We ran r2SCAN on a neutral missing F atom in RbNaPtF6 (rubidium sodium platinum fluoride) [P312, No. 149] (27-atom supercell, referenced to the pure elements) and found that its defect formation enthalpy ΔHf is 3.6 eV. When n-type carriers in strontium niobium oxynitride [Ima2, No. 46] is calculated with HSE06+SOC, the maximum PF/τ at 300 K is 9.2 ×10¹⁰ W/(m K² s), the maximum PF/τ at 600 K is 24 ×10¹⁰ W/(m K² s) and the maximum PF/τ at 900 K is 41 ×10¹⁰ W/(m K² s). When Cs3K2AgSb2 (cesium potassium silver antimonide) [R-3m, No. 166] is calculated with HSE06, the ΔHf is -0.5 eV per atom. When holes in Pb9TiO11 [P4] is calculated with r2SCAN+SOC, the S (900 K, doping 1e+18 cm⁻³) is 731 μV/K, the S (900 K, doping 1e+19 cm⁻³) is 532 μV/K, the S (900 K, doping 1e+20 cm⁻³) is 334 μV/K and the S (900 K, doping 1e+21 cm⁻³) is 141 μV/K. We ran r2SCAN on Pt2AlSi (platinum aluminum silicide) [P4mm, No. 99] and found that its shortest Pt–Al distance is 2.45 Å and its shortest Pt–Si distance is 2.51 Å. We ran r2SCAN+rVV10 with HSE06 band edges on a S antisite on the Mo site in ordered MoSe0.5S1.5 [P3m1, No. 156] (Wyck. 1a, frac. coords. 0 0 0) (remark: further charges may be stable) and found that its acceptor level (0/−1) above Ev is 0.71 eV and its acceptor level (0/−1) below Ec is 0.46 eV. When NbC2 [P6/mmm] is calculated with r2SCAN, the electronic DOS in a window of about ±0.2 eV centered on the Fermi energy is 0.439 states/eV per atom and the average electron speed at the Fermi level is 8.377 10⁵ m/s. We ran r2SCAN on CaZnSn [P63mc] and found that its electric field gradient Vzz at Ca is 0.20 ×10²¹ V/m², its asymmetry parameter η of the Ca EFG tensor is 0.00, its unsigned quadrupole coupling constant (QCC) of Ca is 0.193 MHz, its position of the highest-frequency peak in the calcium NQR spectrum is 0.041 MHz, its electric field gradient Vzz at Zn is 3.05 ×10²¹ V/m² and its asymmetry parameter η of the Zn EFG tensor is 0.00. We ran r2SCAN on Ca5Mg4In4 [I4/m] (remark: metallic, and in good metals electrons carry most of the heat) and found that its K/G is 2.58, its longitudinal sound velocity vL is 4.02 km s⁻¹, its transverse elastic wave velocity vt is 2.03 km s⁻¹, its average sound velocity is 2.28 km s⁻¹, its θD is 221 K and its minimum lattice thermal conductivity is 0.48 W/(m·K). We ran PBEsol on MnCd3O4 (manganese cadmium oxide) [Pmmm, No. 47] and found that its electronic DOS in a window of about ±0.4 eV centered on the Fermi energy is 0.116 states/eV per atom and its maximum site-projected spin moment is 4.120 Bohr magnetons. When RbAmGeS4 [P21] is calculated with r2SCAN+rVV10, the calculated minimum direct energy gap is 0.42 eV and the calculated Eg (with SOC) is 0.27 eV. When LaFeCoAs2 (lanthanum iron cobalt arsenide) [I-4m2, No. 119] is calculated with r2SCAN, the unsigned quadrupole coupling constant (QCC) of As is 31.1 MHz and the position of the highest-frequency peak in the arsenic NQR spectrum is 16.6 MHz.